We ran WC on zinc-blende AlP (space group F-43m) and found that its cell volume V is 163.7 Å³, its number of formula units Z is 4 and its volume per atom is 20.46 Å³.
We ran revPBE on antifluorite Na2S and found that its cell volume V is 294.6 Å³ and its number of atoms in the cell is 12.